{"compound": "MnFeGe", "space_group": "No. 62", "method": "r²SCAN", "logarithmic volume derivative of the magnetic moment": 0.59, "K [GPa]": 139}
{"compound": "Fe3Al2Ge3", "space_group": "No. 2", "method": "r²SCAN", "logarithmic volume derivative of the magnetic moment": 4.68, "K [GPa]": 105}